{"compound": "DyRhBi", "space_group": "Pnma", "method": "r²SCAN", "cell volume [Å³]": 267.8, "number of atoms in the cell": 12}
{"compound": "Hf3ZrNb2V2N8", "space_group": "P1", "method": "SOGGA", "cell volume [Å³]": 169.0, "number of formula units Z": 1}
{"compound": "rhombohedral InSbO₂", "space_group": "R3̄m", "method": "GGA-PBEsol", "cell volume (hexagonal axes, Z = 3) [Å³]": 191.1}
{"compound": "monoclinic Mg₂Si₂PSbAs₂", "space_group": "C2", "method": "r2SCAN+rVV10", "cell volume (16 atoms) [Å³]": 384.4, "volume per atom [Å³]": 24.03}
{"compound": "rhombohedral MgNiF₆", "space_group": "R3̄", "method": "r2SCAN+U", "cell volume (hexagonal axes) [Å³]": 263.0, "number of atoms in the cell": 24}
{"compound": "tetragonal Ni₃Cu", "space_group": "I4/mmm", "method": "EAM (force field)", "cell volume (8 atoms) [Å³]": 88.99, "volume per atom [Å³]": 11.12}
{"compound": "triclinic Pb₂P₂O₇", "space_group": "P1̄", "method": "HSE", "cell volume [Å³]": 643.3, "number of formula units Z": 4}
{"compound": "CaZn", "space_group": "Pm-3m", "method": "GGA-PBEsol", "cell volume [Å³]": 47.14, "number of atoms in the cell": 2}
{"compound": "SnSiO4", "space_group": "F-43m", "method": "GGA-PBE", "cell volume (24 atoms) [Å³]": 549.0}
{"compound": "tetragonal ZnCr₂O₄", "space_group": "I4₁/amd", "method": "rigid-ion Morse (force field)", "remark": "doubtful", "cell volume (Z = 4) [Å³]": 292.3}
{"compound": "MoCo", "space_group": "Pm-3m", "method": "EAM (force field)", "remark": "not the ground state", "cell volume (2 atoms) [Å³]": 27.40}
{"compound": "cubic Mg₄N", "space_group": "Pm3̄m", "method": "SevenNet-l3i5 (machine-learned potential)", "cell volume (Z = 1) [Å³]": 82.90, "volume per atom [Å³]": 16.58}